First-principles data

Within PBE, Tb2Ni12Si7 (P-6, no. 174) is found to have a unit cell volume of 270.1 Å³ and a number of formula units Z of 1.
Within TM, AlSnSe2 (I4/mcm, no. 140) is found to have a cell volume (16 atoms) of 407.1 Å³.
Ti3Fe6InGa2 (Immm, no. 71) was studied in PET-OMat-S (machine-learned potential), where its conventional cell volume equals 310.8 Å³ and its number of atoms in the cell equals 24.
high-pressure clinoenstatite (MgSiO3) (C2/c) was studied in r²SCAN+U, where its unit cell volume (40 atoms) equals 403.6 Å³.
GaInO3 (R3m, no. 160) was studied in SevenNet-0 (machine-learned potential), where its unit cell volume (hexagonal axes) equals 190.3 Å³ and its number of atoms in the cell equals 15.
Within LDA, MgS (I-43m) is found to have a volume of the conventional unit cell of 440.4 Å³, a number of formula units Z of 8 and a volume per atom of 27.52 Å³.
HfZr2Se2Te4 (Cm, no. 8) was studied in optPBE-vdW, where its unit cell volume (Z = 2) equals 547.4 Å³ and its volume per atom equals 30.41 Å³.
Within r2SCAN, MgZn5Te6 (P3m1) is found to have a cell volume V (12 atoms) of 352.9 Å³.
Within PBE, Cd2P3Cl (C2/c, no. 15) is found to have a unit-cell volume of 558.0 Å³, a number of atoms in the cell of 24 and a volume per atom of 23.25 Å³.
cubic BAs (F-43m, no. 216) was studied in LDA, where its cell volume equals 107.0 Å³ and its number of formula units Z equals 4.
Rb2CrF6 (Fm-3m, no. 225) was studied in LAK, where its unit cell volume (36 atoms) equals 589.2 Å³.
Within r2SCAN, TiSi (Pm-3m, no. 221) is found to have a volume of the unit cell (Z = 1) of 29.87 Å³.
Within r2SCAN, CoSi (Immm, no. 71) is found to have a conventional cell volume (Z = 4) of 91.85 Å³ and a volume per atom of 11.48 Å³.
Within Stillinger-Weber (force field), ordered Cd0.75Zn0.25Se (Cm, no. 8) is found to have a cell volume V (32 atoms) of 844.0 Å³.
Within r²SCAN+rVV10, CsSr(N3)Cl2 (Pm, no. 6) is found to have a unit cell volume (7 atoms) of 199.3 Å³ and a volume per atom of 28.47 Å³.
YScZnAg (F-43m, no. 216) was studied in optB88-vdW, where its unit cell volume equals 343.8 Å³ and its number of atoms in the cell equals 16.
Within PBE+D3(BJ), MoReSe4 (P-6m2, no. 187) is found to have a cell volume (6 atoms) of 116.0 Å³ and a volume per atom of 19.34 Å³.
Within r²SCAN+rVV10, Na3Ba3Bi2As (P-62m, no. 189) is found to have a volume of the unit cell (9 atoms) of 310.7 Å³.
Within r2SCAN, Sc3ZrO (C2/m, no. 12) is found to have a cell volume (20 atoms) of 377.8 Å³.
CuInSn (P42/mmc, no. 131) was studied in r²SCAN+D3(BJ)+SOC, where its cell volume (6 atoms) equals 125.4 Å³.
Within PBE, AuZn3 (Pm-3m) is found to have a unit cell volume (Z = 1) of 62.13 Å³.
ScAgO3 (P63cm, no. 185) was studied in MACE-MPA-0 (machine-learned potential), where its cell volume V (30 atoms) equals 380.0 Å³ and its volume per atom equals 12.67 Å³.
AgAlSnSe4 (I-4) was studied in BEEF-vdW, where its cell volume V equals 404.4 Å³ and its number of atoms in the cell equals 14.
CaLaRh2Ga4 (Amm2, no. 38) was studied in r2SCAN, where its volume of the unit cell equals 312.8 Å³ and its number of atoms in the cell equals 16.